Computed values

| formula | symmetry | system | lab value | theory | remark | result |
|---|---|---|---|---|---|---|
| Sr$_{2}$CdUO$_{6}$ | P2$_{1}$/c | - | - | HSE | - | volume 14.9 Å³ per atom |
| Ni$_{3}$PbBiSe$_{2}$ | R$\bar{3}$m | - | - | r²SCAN | - | volume 18.8 Å³ per atom |
| K$_{2}$ClBr | R$\bar{3}$m | under biaxial strain of +0.5% in the (0001) plane | - | HSE06@PBE | - | computed band gap 5.71 eV |
| MgMn$_{4}$S$_{6}$ | R$\bar{3}$ | under biaxial strain of -3.6% in the (0001) plane | - | PET-OMat-S (machine-learned potential) | - | energy relative to the unstrained cell 8.149 meV/atom; mean in-plane stress, positive in tension -1.598 GPa |
| WVN$_{2}$ | P$\bar{6}$m2 | - | - | PET-OMAD-S (machine-learned potential) | - | volume 9.3 Å³ per atom |
| NbS$_{3}$ | P2$_{1}$/m | spin polarization neglected | - | r2SCAN+rVV10 | - | energy of formation -0.92 eV per atom |
| TiMn2As | Cmcm | - | - | r²SCAN | - | net moment 0.00 μB per atom |
| GdY$_{2}$H$_{5}$ | I$\bar{4}$m2 | - | - | r²SCAN | - | density 5.26 g/cm³; energy above competing phases 36 meV/atom; cohesive energy 3.69 eV/atom; states at Fermi level 0.28 per eV per atom |
| WOTeCl6 | C2 | - | - | r2SCAN+rVV10 | - | volume 25.9 Å³ per atom |
| LaPt$_{2}$Al$_{3}$ | P6/mmm | - | - | r2SCAN+rVV10 | - | volume 18.4 Å³ per atom |
| zinc-blende AlAs(110) surface | F$\bar{4}$3m | 4.1 Å thick film | AlAs (F-43m): surface electron affinity 3.5 eV (300 K) | HSE | - | surface electron affinity 3.47 eV |
| Al$_{2}$InGa$_{3}$Sb$_{6}$ | P31m | substitutional Pb on the Ga site (PbGa), 1 in every 9 substituted | - | GGA-PBE | doubtful: it includes the strain energy of another functional's geometry | substitution energy 0.86 eV |